compound, symmetry, theory, result
Au3AsTe4, I-42m, PET-OMAD-S (machine-learned potential), unit cell volume 484.3 Å³; number of atoms in the cell 16
niobium diphosphide (NbP2), C2/m, r²SCAN, unit cell volume (Z = 4) 193.1 Å³; volume per atom 16.09 Å³
HfPdGa, P-6m2, PBEsol, unit cell volume 49.51 Å³; number of formula units Z 1; volume per atom 16.50 Å³
DyTl3, Pm-3m, r²SCAN, unit cell volume (4 atoms) 105.0 Å³